Calculated properties

ferroelectric cesium dihydrogen arsenate by r²SCAN (remark: without LO-TO splitting) -> top zone-centre optical mode 2687 cm⁻¹